AlN, Cl_i migration, +1 charge state by DFT (r2SCAN) (remark: this method missed its lab check) -> migration energy E_m for 3D transport 1.49 eV
MnFe2PdNi2 (110) surface (space group P4/mmm), 3.7 Å film by BEEF-vdW -> net magnetic moment μ 2.00 μ_B/atom
Mo2Ga2C (space group P63/mmc) by DFT (r2SCAN) -> atomic volume 14.4 Å³/atom
Cd4ZnS4Te (space group Imm2) by hybrid DFT (HSE06) -> atomic volume 26.0 Å³/atom
Sc6Ni5Pt (space group Cmmm) by DFT (r2SCAN) -> interband part of Im ε(ω) at a photon energy of 3 eV 10, interband part of Im ε(ω) at a photon energy of 5 eV 11
NbVMo2Se8 (space group Pmm2) by rVV10 -> softest optical mode frequency at q = 0 (negative if unstable) 21.01 cm^-1
Nb2Mn3Ni (space group P63/mmc) by DFT (r2SCAN) -> net magnetic moment μ 0.00 μ_B/atom
TiRuIr6 (space group P4/mmm) by DFT (PBEsol) -> c33 570.7 GPa, c44 268.4 GPa, Poisson's ratio (Voigt–Reuss–Hill average) 0.237, speed of sound (longitudinal, polycrystalline) 5.774 km/s, transverse elastic wave velocity in the polycrystal 3.389 km/s, Θ_D (elastic) 464.1 K
Ti4NbIn3 (space group I4/mmm) by DFT (r2SCAN) -> interband part of Im ε(ω) at a photon energy of 0.5 eV 52, interband part of Im ε(ω) at a photon energy of 0.75 eV 37, interband part of Im ε(ω) at a photon energy of 1 eV 36, interband part of Im ε(ω) at a photon energy of 1.25 eV 36, interband part of Im ε(ω) at a photon energy of 1.5 eV 34, interband part of Im ε(ω) at a photon energy of 2 eV 27
Sn4AsSeS2 (space group P2/m) by r2SCAN+rVV10 -> average atomic basin volume of tin from Bader analysis 22.1 Å3, average atomic basin volume of arsenic from Bader analysis 27.2 Å3, average atomic basin volume of selenium from Bader analysis 28.3 Å3, average atomic basin volume of sulfur from Bader analysis 25.8 Å3
AgZnCo2F8 (space group Cmmm) by r2SCAN+U -> ΔE_hull 30 meV/atom, mass density 4.99 g/cm^3
a-Ge0.22As0.19Te0.28Se0.31 by r2SCAN+rVV10 (remark: a learned potential made the glass; this method failed its lab check; its conductivities tend to be low) -> harmonic Allen-Feldman heat conductivity at 300 K 0.134 W m-1 K-1, thermal diffusivity at 300 K 0.105 mm²/s
Sc6C2NSe3 (space group C2/m) by DFT (r2SCAN) -> average Bader charge of Sc 1.74 e, average Bader charge of C -2.22 e, average Bader charge of N -1.95 e, average Bader charge of Se -1.35 e
Tb2NiMnO6 (space group P21/c), at 300 K by r2SCAN+U -> κ_lat 7.3 W m-1 K-1, monoisotopic lattice thermal conductivity 7.3 W m-1 K-1, lattice thermal conductivity at a crystallite size of 100 nm 4.4 W m-1 K-1, phononic thermal diffusivity 2.5 mm²/s, C_V per unit volume 2.95 MJ/(m³ K), anharmonic phonon linewidth as a percentage of phonon frequency (weighted by heat capacity) 1.7
ZrIrBi (space group F-43m), holes by r2SCAN with spin–orbit coupling (remark: The undoped crystal's own electrons and holes change the coefficient by 10 μV/K or more up to 10¹⁸ per cm³ at 600 K and up to 10¹⁹ at 900 K, and the second set's often at heavier doping and lower temperature too. Those values, of which some even have their sign reversed, hang on the gap, and on giving electrons and holes the same relaxation time. HSE06 gives these bands a gap of 0.77 eV) -> Seebeck coefficient α for a doping density of 1e+18/cm³ at 300 K 484 μV K⁻¹, Seebeck coefficient α for a doping density of 1e+19/cm³ at 300 K 289 μV K⁻¹, Seebeck coefficient α for a doping density of 1e+20/cm³ at 300 K 121 μV K⁻¹, Seebeck coefficient α for a doping density of 1e+21/cm³ at 300 K 60 μV K⁻¹
huntite-type NdGa3(BO3)4, Nd antisite on the Ga site by r2SCAN with HSE06 band edges -> number of unpaired electrons outside 4f shells in charge state +1 1, number of unpaired electrons outside 4f shells in charge state 0 0.00, number of unpaired electrons outside 4f shells in charge state -1 1, number of unpaired electrons outside 4f shells in charge state -2 0.00
BaAg6Ge2 (space group P4/mmm) by DFT (r2SCAN) -> average Bader charge of Ba 1.28 e, average Bader charge of Ag -0.09 e, average Bader charge of Ge -0.38 e
Ba3Fe2ScO9 (space group P-3m1) by r2SCAN+U (remark: metallic, and in good metals electrons carry most of the heat) -> Pugh ratio (K/G) 1.62, longitudinal speed of sound 6.34 km/s, shear sound velocity 3.69 km/s, Debye velocity 4.09 km/s, Θ_D 520 K, minimum phonon thermal conductivity 1.4 W m-1 K-1
Bi3W2SbO12 (space group P1) by DFT (r2SCAN) -> Kurtz–Perry effective second-harmonic generation coefficient d_KP 8.67 pm/V, d_max for E(2ω) ∥ E(ω) 11.7 pm/V, Miller's ratio 0.086 pm/V
CaYSb (space group I4/mmm), 121Sb Mössbauer spectroscopy by r2SCAN+rVV10 -> antimony isomer shift referenced to InSb 1.87 mm/s, Sb quadrupole coupling constant 0.63 mm/s, Sb-site V_zz -1.44 ×10²¹ V/m², asymmetry parameter of the electric field gradient at Sb 0.00
Ti4Mo (space group I4/m) by DFT (r2SCAN) -> stiffness coefficient c11 165 GPa, stiffness coefficient c12 103 GPa, stiffness coefficient c13 86.5 GPa, stiffness coefficient c33 210 GPa, stiffness coefficient c44 42.4 GPa, stiffness coefficient c66 41.5 GPa
Ca4Al2Si2O11 (space group C2), missing Al atom by r2SCAN with HSE06 band edges (remark: further charges may be stable) -> zero-phonon line (ZPL) for electron capture at q = -2 4.27 eV, reorganisation energy λ for electron capture by a centre of charge -2 1.45 eV, mean energy of the phonons coupled to electron capture by a center of charge -2 61 meV, lower bound on the HR factor for electron capture at charge -2 23.9, classical barrier for electron capture by multiphonon emission at a center of charge -2 1.37 eV, vertical emission energy for radiative electron capture by the -2 state 2.82 eV
C8H20N2O2S (space group C2/c) by r2SCAN+rVV10 -> calculated min. direct gap 5.81 eV
K2PbZr3O8 (space group R3m) by DFT (r2SCAN) -> electron density-of-states effective mass 2.9 m₀, conduction-band effective DOS at 300 K 1.2e+20 cm⁻³, spacing of the two lowest CBs 0.00 eV, hole effective mass m_p* 2.1 m₀, hole density-of-states effective mass 5.5 m₀, effective density of states in the valence band at 300 K 3.3e+20 cm⁻³